Calculated properties

With r²SCAN, we obtain for Sc$_{4}$TiAu$_{5}$ intermetallic in P4/mmm an Im ε$_{inter}$ at ħω = 3 eV of 7.0 and an Im ε$_{inter}$ at ħω = 5 eV of 7.5. Calculations on Sc$_{3}$Mg$_{2}$Ir intermetallic in Cmmm with r²SCAN yield an Im ε$_{inter}$ at ħω = 3 eV of 9.0 and an Im ε$_{inter}$ at ħω = 5 eV of 7.6. Calculations on Ti$_{4}$GePN$_{2}$ in P$\bar{6}$m2 with r²SCAN yield an Im ε$_{inter}$ at ħω = 0.5 eV of 70, an Im ε$_{inter}$ at ħω = 0.75 eV of 43, an Im ε$_{inter}$ at ħω = 1 eV of 33, an Im ε$_{inter}$ at ħω = 1.25 eV of 30, an Im ε$_{inter}$ at ħω = 1.5 eV of 26 and an Im ε$_{inter}$ at ħω = 2 eV of 24. Calculations on La$_{6}$AsP$_{3}$Se$_{2}$ in C2/m with r²SCAN+rVV10 yield an Im ε$_{inter}$ at ħω = 0.5 eV of 1.9, an Im ε$_{inter}$ at ħω = 0.75 eV of 0.86, an Im ε$_{inter}$ at ħω = 1 eV of 0.63, an Im ε$_{inter}$ at ħω = 1.25 eV of 0.51, an Im ε$_{inter}$ at ħω = 1.5 eV of 0.61 and an Im ε$_{inter}$ at ħω = 2 eV of 3.5. With r²SCAN, we obtain for TaNiGe (tantalum nickel germanide) in P4/nmm an Im ε$_{inter}$ at ħω = 3 eV of 17 and an Im ε$_{inter}$ at ħω = 5 eV of 10. Calculations on Pd$_{8}$Cu$_{2}$Ga intermetallic in C2/m with r²SCAN yield an Im ε$_{inter}$ at ħω = 0.5 eV of 85, an Im ε$_{inter}$ at ħω = 0.75 eV of 64, an Im ε$_{inter}$ at ħω = 1 eV of 51, an Im ε$_{inter}$ at ħω = 1.25 eV of 39, an Im ε$_{inter}$ at ħω = 1.5 eV of 30 and an Im ε$_{inter}$ at ħω = 2 eV of 19. With r²SCAN, we obtain for LaTiRh intermetallic in P4/nmm an Im ε$_{inter}$ at ħω = 3 eV of 15 and an Im ε$_{inter}$ at ħω = 5 eV of 8.7. With r²SCAN, we obtain for Y2HfN3 in I4/mmm an Im ε$_{inter}$ at ħω = 3 eV of 2.1 and an Im ε$_{inter}$ at ħω = 5 eV of 5.1. With r²SCAN, we obtain for Ti$_{4}$C$_{3}$ (titanium carbide) in C2/m an Im ε$_{inter}$ at ħω = 0.5 eV of 42, an Im ε$_{inter}$ at ħω = 0.75 eV of 28, an Im ε$_{inter}$ at ħω = 1 eV of 28, an Im ε$_{inter}$ at ħω = 1.25 eV of 22, an Im ε$_{inter}$ at ħω = 1.5 eV of 18 and an Im ε$_{inter}$ at ħω = 2 eV of 15. With r²SCAN, we obtain for Hf4InSn in Cmmm an Im ε$_{inter}$ at ħω = 0.5 eV of 22, an Im ε$_{inter}$ at ħω = 0.75 eV of 21, an Im ε$_{inter}$ at ħω = 1 eV of 32, an Im ε$_{inter}$ at ħω = 1.25 eV of 31, an Im ε$_{inter}$ at ħω = 1.5 eV of 31 and an Im ε$_{inter}$ at ħω = 2 eV of 26. With r²SCAN, we obtain for TiCr$_{3}$Ge$_{2}$C$_{2}$ in P3m1 an Im ε$_{inter}$ at ħω = 3 eV of 15 and an Im ε$_{inter}$ at ħω = 5 eV of 11. Calculations on Mg$_{2}$RuZn intermetallic in Imm2 with r²SCAN yield an Im ε$_{inter}$ at ħω = 3 eV of 15 and an Im ε$_{inter}$ at ħω = 5 eV of 7.5. With r²SCAN, we obtain for MgNi$_{4}$Zn intermetallic in F$\bar{4}$3m an Im ε$_{inter}$ at ħω = 3 eV of 8.3 and an Im ε$_{inter}$ at ħω = 5 eV of 7.2. With r²SCAN, we obtain for SrAu$_{5}$Al intermetallic in I$\bar{4}$m2 an Im ε$_{inter}$ at ħω = 0.5 eV of 45, an Im ε$_{inter}$ at ħω = 0.75 eV of 44, an Im ε$_{inter}$ at ħω = 1 eV of 52, an Im ε$_{inter}$ at ħω = 1.25 eV of 31, an Im ε$_{inter}$ at ħω = 1.5 eV of 27 and an Im ε$_{inter}$ at ħω = 2 eV of 20. Calculations on Ba$_{2}$AgAu$_{4}$Si$_{3}$ (barium silver gold silicide) in P$\bar{4}$m2 with r²SCAN yield an Im ε$_{inter}$ at ħω = 0.5 eV of 68, an Im ε$_{inter}$ at ħω = 0.75 eV of 30, an Im ε$_{inter}$ at ħω = 1 eV of 20, an Im ε$_{inter}$ at ħω = 1.25 eV of 17, an Im ε$_{inter}$ at ħω = 1.5 eV of 15 and an Im ε$_{inter}$ at ħω = 2 eV of 18. Calculations on Sr$_{2}$Zn$_{4}$AlSn$_{3}$ intermetallic in P$\bar{4}$m2 with r²SCAN yield an Im ε$_{inter}$ at ħω = 0.5 eV of 33, an Im ε$_{inter}$ at ħω = 0.75 eV of 19, an Im ε$_{inter}$ at ħω = 1 eV of 13, an Im ε$_{inter}$ at ħω = 1.25 eV of 10, an Im ε$_{inter}$ at ħω = 1.5 eV of 14 and an Im ε$_{inter}$ at ħω = 2 eV of 25. Calculations on La$_{2}$Ni$_{4}$Ga$_{3}$Sn intermetallic in P$\bar{4}$m2 with r²SCAN yield an Im ε$_{inter}$ at ħω = 3 eV of 9.3 and an Im ε$_{inter}$ at ħω = 5 eV of 6.7. With r²SCAN, we obtain for Zr$_{5}$Mn$_{4}$Ir intermetallic in P4/mmm an Im ε$_{inter}$ at ħω = 0.5 eV of 64, an Im ε$_{inter}$ at ħω = 0.75 eV of 43, an Im ε$_{inter}$ at ħω = 1 eV of 34, an Im ε$_{inter}$ at ħω = 1.25 eV of 31, an Im ε$_{inter}$ at ħω = 1.5 eV of 35 and an Im ε$_{inter}$ at ħω = 2 eV of 30. Calculations on MoPd5Au4 in P4/mmm with r²SCAN yield an Im ε$_{inter}$ at ħω = 3 eV of 13 and an Im ε$_{inter}$ at ħω = 5 eV of 5.6. Calculations on Li$_{23}$Sr$_{6}$ intermetallic in Fm$\bar{3}$m with r²SCAN yield an Im ε$_{inter}$ at ħω = 0.5 eV of 46, an Im ε$_{inter}$ at ħω = 0.75 eV of 15, an Im ε$_{inter}$ at ħω = 1 eV of 6.3, an Im ε$_{inter}$ at ħω = 1.25 eV of 3.4, an Im ε$_{inter}$ at ħω = 1.5 eV of 2.5 and an Im ε$_{inter}$ at ħω = 2 eV of 1.5. With r²SCAN, we obtain for Sc$_{3}$Mg$_{2}$Pt$_{3}$ intermetallic in P6$_{3}$/mcm an Im ε$_{inter}$ at ħω = 3 eV of 11 and an Im ε$_{inter}$ at ħω = 5 eV of 8.8. Calculations on Ba2MgAg3Bi4 in P-4m2 with r²SCAN+rVV10 yield an Im ε$_{inter}$ at ħω = 3 eV of 15 and an Im ε$_{inter}$ at ħω = 5 eV of 6.6. With r²SCAN, we obtain for Mg$_{2}$PdSn intermetallic in P6$_{3}$/mmc an Im ε$_{inter}$ at ħω = 3 eV of 18 and an Im ε$_{inter}$ at ħω = 5 eV of 5.4. Calculations on MnFe$_{3}$Co$_{4}$ intermetallic in Im$\bar{3}$m with r²SCAN yield an Im ε$_{inter}$ at ħω = 3 eV of 20 and an Im ε$_{inter}$ at ħω = 5 eV of 5.2.